First-principles data

## rhombohedral Sr3MgPd8 [R3m]
r2SCAN results
energy width ΔE of the hyperbolic window: 0.00 eV
average interband dielectric loss factor ε″ over the 800–2500 nm band: 33

## Cu2Zn7Ga2 [C2/m]
r2SCAN results
energy width ΔE of the hyperbolic window: 0.00 eV
average interband dielectric loss factor ε″ over the 800–2500 nm band: 79

## tetragonal Pt7Ge2Sb [I4/mmm]
r2SCAN results
energy width ΔE of the hyperbolic window: 0.00 eV
average interband dielectric loss factor ε″ over the 800–2500 nm band: 46

## monoclinic La2C2O [C2/c]
r2SCAN results
energy width ΔE of the hyperbolic window: 1.02 eV
average interband dielectric loss factor ε″ over the 800–2500 nm band: 15

## orthorhombic BaPt2Al3 [Cmcm]
r2SCAN results
energy width ΔE of the hyperbolic window: 0.00 eV
average interband dielectric loss factor ε″ over the 800–2500 nm band: 36

## Li8Zn2Ge3 [R-3c]
r2SCAN results
energy width ΔE of the hyperbolic window: 0.36 eV
average interband dielectric loss factor ε″ over the 800–2500 nm band: 2.5

## hexagonal SrPtSb [P-6m2]
r²SCAN+rVV10 results
energy width ΔE of the hyperbolic window: 0.43 eV
average interband dielectric loss factor ε″ over the 800–2500 nm band: 12

## tetragonal Ta4Nb5Ru [P4/mmm]
r2SCAN results
energy width ΔE of the hyperbolic window: 0.00 eV
average interband dielectric loss factor ε″ over the 800–2500 nm band: 37

## tetragonal YAu2Zn9 [I4_1/amd]
r2SCAN results
energy width ΔE of the hyperbolic window: 0.00 eV
average interband dielectric loss factor ε″ over the 800–2500 nm band: 52

## hexagonal LaCu4Al6 [P-6m2]
r2SCAN results
energy width ΔE of the hyperbolic window: 0.00 eV
average interband dielectric loss factor ε″ over the 800–2500 nm band: 47

## tetragonal Cu3InSe4 [I-42m]
r2SCAN results
energy width ΔE of the hyperbolic window: 0.00 eV
average interband dielectric loss factor ε″ over the 800–2500 nm band: 11

## CaFeO3 [Imma]
r²SCAN+U results
energy width ΔE of the hyperbolic window: 0.00 eV
average interband dielectric loss factor ε″ over the 800–2500 nm band: 6.0

## monoclinic Sc4RhPt5 [C2/m]
r2SCAN results
energy width ΔE of the hyperbolic window: 0.00 eV
average interband dielectric loss factor ε″ over the 800–2500 nm band: 47

## tetragonal Y2Pt4InGa3 [P-4m2]
r2SCAN results
energy width ΔE of the hyperbolic window: 0.00 eV
average interband dielectric loss factor ε″ over the 800–2500 nm band: 40

## orthorhombic CaY2Cu2AgIn3 [Amm2]
r2SCAN results
energy width ΔE of the hyperbolic window: 0.00 eV
average interband dielectric loss factor ε″ over the 800–2500 nm band: 32

## orthorhombic Mg2Zn4Ga5 [Immm]
r2SCAN results
energy width ΔE of the hyperbolic window: 0.00 eV
average interband dielectric loss factor ε″ over the 800–2500 nm band: 93